First-principles data

At the DFT (PBEsol) level, MoGaSb (space group I4mm) (remark: doubtful) shows a resistivity from phonons at 300 K (in the basal plane) of 43.57 μΩ cm, a resistivity from phonons at 300 K (along c) of 35.76 μΩ cm, an electron-phonon coupling constant λ of 0.127 and an electrons' mean free path at 300 K of 15.98 nm.

According to r2SCAN meta-GGA, RuPdNi2Ge2 (space group P4mm) has a resistivity from phonons at 300 K (in the basal plane) of 69.69 μΩ cm, a resistivity from phonons at 300 K (along c) of 62.85 μΩ cm, an electron-phonon coupling constant λ of 0.369 and an electrons' mean free path at 300 K of 3.674 nm.